DFT results

Calculations on orthorhombic Ag1 Cu7 (Pmmm) with r2SCAN meta-GGA yield a maximum phonon energy of 32 meV.